Simulation summary

Q: What does LDA give for Cd1 N2 Si1 (I-42d)?
A: The unit-cell volume (Z = 4) is 183.4 Å³.

Task: estimate the PET-OMat-S (machine-learned potential) result for O5 Sr2 Zn3 (Immm).
Answer: unit-cell volume (Z = 2) 268.7 Å³

Task: estimate the r²SCAN result for La5 Mg1 Y4 (P4/mmm).
Answer: unit-cell volume (Z = 1) 350.9 Å³ and volume per atom 35.09 Å³

Task: estimate the GGA-PBEsol result for Pt2 S2 Se1 Sn2 Te5 (Cm).
Answer: unit-cell volume (24 atoms) 591.3 Å³

Task: estimate the PET-OMat-S (machine-learned potential) result for Mg1 O2 Zn1 (P4/mmm).
Answer: unit-cell volume (4 atoms) 39.77 Å³

Q: What does r²SCAN give for BaCaCdAsBi (Cmc21)?
A: The unit-cell volume (20 atoms) is 636.1 Å³.

Task: estimate the GGA-PBEsol result for Ruddlesden-Popper Ba2ZrO4 (I4/mmm).
Answer: unit-cell volume (14 atoms) 234.9 Å³ and volume per atom 16.78 Å³

Q: What does rSCAN give for V1 Zn3 (Pm-3m)?
A: The unit-cell volume (Z = 1) is 53.84 Å³.

Q: What does HSEsol give for Ba1 Cu2 Pt3 (P6/mmm)?
A: The unit-cell volume is 105.4 Å³ and the number of formula units Z is 1.

Q: What does r²SCAN give for As8 Co1 Os3 (P2/m)?
A: The unit-cell volume (Z = 1) is 199.8 Å³.

Q: What does PBEsol+U give for Ge1 Ni1 O6 Y2 (R-3)?
A: The unit-cell volume (hexagonal axes) is 324.1 Å³ and the number of formula units Z is 3.

Task: estimate the LDA result for Hg2 Se1 Te1 (C2/m).
Answer: unit-cell volume 393.2 Å³ and number of formula units Z 4

Task: estimate the BLYP result for 8H-SiC (P63mc).
Answer: unit-cell volume 172.5 Å³ and number of formula units Z 8

Q: What does BEEF-vdW give for ZrPdPtGe2 (I-4m2)?
A: The unit-cell volume (Z = 2) is 176.5 Å³ and the volume per atom is 17.65 Å³.

Q: What does PET-MAD-S 1.6 (machine-learned potential) give for ZrO2 (P42/nmc)?
A: The unit-cell volume (6 atoms) is 67.83 Å³.

Q: What does MACE-MPA-0 (machine-learned potential) give for BaNi2P4 (I4/mmm)?
A: The unit-cell volume is 254.0 Å³ and the number of atoms in the cell is 14.

Task: estimate the PET-OMAD-S (machine-learned potential) result for Hf2 N7 Ti3 Zr2 (R3m).
Answer: unit-cell volume (hexagonal axes, 42 atoms) 445.6 Å³

Q: What does r²SCAN+rVV10 give for Ag1 Au1 F4 (P4/mbm)?
A: The unit-cell volume (12 atoms) is 172.2 Å³.

Task: estimate the r²SCAN result for Ag6 Al4 Ba1 Ge2 O12 (C2/m).
Answer: unit-cell volume (50 atoms) 639.0 Å³

Q: What does MACE-MPA-0 (machine-learned potential) give for Bi2 Lu1 N2 Y3 (Imma)?
A: The unit-cell volume (32 atoms) is 737.5 Å³.

Task: estimate the LDA result for NiSb (F-43m).
Answer: unit-cell volume (Z = 4) 173.8 Å³ and volume per atom 21.73 Å³

Task: estimate the r²SCAN+rVV10 result for Ba1 Ca2 O7 Ru2 (Cmc21).
Answer: unit-cell volume (Z = 4) 608.2 Å³

Task: estimate the GGA-PBEsol result for PbSb2O6-type SrSb2O6 (P-31m).
Answer: unit-cell volume (9 atoms) 131.1 Å³

Q: What does r²SCAN+SOC give for Sn4Si7C (P3m1)?
A: The unit-cell volume is 278.6 Å³ and the number of formula units Z is 1.

Q: What does AM05 give for Co1 Ga3 (P42/mnm)?
A: The unit-cell volume is 241.3 Å³ and the number of atoms in the cell is 16.

Task: estimate the HSE12s result for TiIrZnCu (F-43m).
Answer: unit-cell volume (Z = 4) 223.6 Å³

Task: estimate the r²SCAN result for Al4 Ni1 Pt1 (P4/mmm).
Answer: unit-cell volume (6 atoms) 96.11 Å³

Q: What does MACE-MPA-0 (machine-learned potential) give for Ag1 Ca1 Si2 Zn1 (I-4m2)?
A: The unit-cell volume is 187.3 Å³ and the number of atoms in the cell is 10.

Q: What does rigid-ion Morse (force field) give for α-cristobalite SiO2 (P41212)?
A: The unit-cell volume (12 atoms) is 159.4 Å³ and the volume per atom is 13.28 Å³.

Q: What does r²SCAN give for As1 K2 Na1 (P63/mmc)?
A: The unit-cell volume (8 atoms) is 257.3 Å³.

Q: What does r²SCAN give for As1 Na1 Si1 Te1 (Pca21)?
A: The unit-cell volume is 440.5 Å³, the number of formula units Z is 4 and the volume per atom is 27.53 Å³.

Q: What does HSE06 give for Al3 Mg2 O6 (I-43m)?
A: The unit-cell volume (Z = 4) is 609.0 Å³.